Calculated properties

formula; symmetry; method; result
Ba2RhPd; R3m; GGA-PBEsol; "cell volume (hexagonal axes, 12 atoms) 428.6 Å³; volume per atom 35.72 Å³"
Ba2TiPbO6; Fm-3m, No. 225; SevenNet-l3i5 (machine-learned potential); "cell volume 589.5 Å³; number of formula units Z 4"
Rb2V2OS2; I4/mmm, No. 139; r2SCAN meta-GGA; cell volume (Z = 2) 287.6 Å³
MgZnO2; P4/mmm; GGA-PBE; "cell volume 39.62 Å³; number of atoms in the cell 4"
ScAlAs2; P-4m2, No. 115; GGA-PBEsol; cell volume (4 atoms) 101.4 Å³
RuRh; P-6m2, No. 187; r2SCAN meta-GGA; "cell volume (2 atoms) 27.20 Å³; volume per atom 13.60 Å³"
RuNiPt6; I4/mmm, No. 139; GGA-PBEsol; "cell volume 228.4 Å³; number of formula units Z 2"
Ba4N2HCl; R-3m; r2SCAN meta-GGA; cell volume (hexagonal axes, Z = 3) 621.3 Å³